Computed values

With r2SCAN + spin-orbit coupling, we obtain for V6CoRu5 [No. 71] an orbital contribution to the Co magnetic moment with spins oriented along the a axis of 0.044 μB and a m_orb(Co) for M ∥ b of 0.044 μB.
With r2SCAN + spin-orbit coupling, we obtain for VPt6In [No. 123] an orbital moment of V for c-axis magnetisation of 0.069 μB and an orbital contribution to the V magnetic moment with spins oriented along the a axis of 0.048 μB.
Calculations on Ti2RhAl3 [No. 194] with r2SCAN + spin-orbit coupling yield an orbital moment of Ti for c-axis magnetisation of -0.009 μB and an orbital moment of Rh for c-axis magnetisation of 0.001 μB.
Calculations on MnRhSnO6 [P42nm] with r2SCAN + spin-orbit coupling yield an orbital moment of Mn for c-axis magnetisation of -0.017 μB, an orbital moment of Rh for c-axis magnetisation of 0.057 μB, an orbital contribution to the Mn magnetic moment with spins oriented along the a axis of -0.016 μB and an orbital contribution to the Rh magnetic moment with spins oriented along the a axis of 0.048 μB.